Computed values

| compound | symmetry | method | result |
|---|---|---|---|
| trigonal Nb2Mo2S7Se | No. 156 | GFN1-xTB (tight binding) | unit cell volume 206.5 Å³; number of atoms in the cell 12 |
| tetragonal Mn2Pd3 | No. 139 | r²SCAN | unit cell volume 147.6 Å³; number of formula units Z 2; volume per atom 14.76 Å³ |
| tetragonal Mg2NbCu3 | No. 123 | AM05 | cell volume V (6 atoms) 88.90 Å³; volume per atom 14.82 Å³ |
| monoclinic Ag2HgSnSSe3 | No. 8 | r²SCAN | unit cell volume 435.6 Å³; number of formula units Z 2 |